Computed values

Q: What does DFT (r2SCAN) give for CaCr₂As₂ [I4/mmm, no. 139]?
A: The total spin moment per formula unit is 0.00 μB.

Q: What does DFT (r2SCAN) give for C12H10CuN12 [P-1]?
A: The total magnetic moment per formula unit is 1.00 Bohr magnetons.